Computed values

DFT (r2SCAN) predicts that Cs2KEuF6 (Fm-3m, No. 225) has an electron density-of-states effective mass of 19 m₀, an effective DOS Nc (T = 300 K) of 2e+21 per cm³, a spacing of the two lowest conduction bands in the spin channel of the CBM of 4.26 eV, a ΔE from CBM to opposite-spin CBM of 3.73 eV, a valence-band density-of-states effective mass of 34 m₀ and an effective density of states in the valence band at 300 K of 4.9e+21 per cm³.
r2SCAN+U predicts that MgMnV4O12 (C2) has an electron density-of-states effective mass of 7.5 m₀, an effective DOS Nc (T = 300 K) of 5.1e+20 per cm³, a spacing of the two lowest conduction bands in the spin channel of the CBM of 0.01 eV, a ΔE from CBM to opposite-spin CBM of 0.05 eV, an effective mass of holes of 17 m₀ and a valence-band density-of-states effective mass of 8.8 m₀.
r2SCAN+U gives Cs2KMn3F12 (C2/c) an electron density-of-states effective mass of 12 m₀, an effective DOS Nc (T = 300 K) of 1e+21 per cm³, a spacing of the two lowest conduction bands in the spin channel of the CBM of 0.00 eV, a ΔE from CBM to opposite-spin CBM of 1.84 eV, an effective mass of holes of 3.6 m₀ and a valence-band density-of-states effective mass of 3.7 m₀.
r2SCAN+rVV10 gives C20H14O2 (P-1, No. 2) an electron density-of-states effective mass of 2.4 m₀, an effective DOS Nc (T = 300 K) of 9.4e+19 per cm³, a spacing of the two lowest CBs of 0.85 eV, an effective mass of holes of 8.5 m₀, a valence-band density-of-states effective mass of 10 m₀ and an effective density of states in the valence band at 300 K of 8.3e+20 per cm³.
r2SCAN+rVV10 predicts that RaS (Fm-3m, No. 225) has an electron density-of-states effective mass of 1.1 m₀, an effective DOS Nc (T = 300 K) of 2.8e+19 per cm³, a spacing of the two lowest CBs of 3.26 eV, an effective mass of holes of 1.0 m₀, a valence-band density-of-states effective mass of 6.5 m₀ and an effective density of states in the valence band at 300 K of 4.2e+20 per cm³.
r2SCAN+rVV10 predicts that P15H (P-1, No. 2) has an electron density-of-states effective mass of 0.89 m₀, an effective DOS Nc (T = 300 K) of 2.1e+19 per cm³, a spacing of the two lowest CBs of 0.11 eV, an effective mass of holes of 0.81 m₀, a valence-band density-of-states effective mass of 1.7 m₀ and an effective density of states in the valence band at 300 K of 5.5e+19 per cm³.
DFT (r2SCAN) gives Ba2Mg2GeSi (P-6m2, No. 187) an electron density-of-states effective mass of 0.84 m₀, an effective DOS Nc (T = 300 K) of 1.9e+19 per cm³, a spacing of the two lowest CBs of 0.05 eV, an effective mass of holes of 0.30 m₀, a valence-band density-of-states effective mass of 0.49 m₀ and an effective density of states in the valence band at 300 K of 8.7e+18 per cm³.
DFT (r2SCAN) gives Rb2AgLuF6 (Fm-3m, No. 225) an electron density-of-states effective mass of 0.52 m₀, an effective DOS Nc (T = 300 K) of 9.5e+18 per cm³, a spacing of the two lowest CBs of 3.37 eV, an effective mass of holes of 3.4 m₀, a valence-band density-of-states effective mass of 19 m₀ and an effective density of states in the valence band at 300 K of 2.1e+21 per cm³.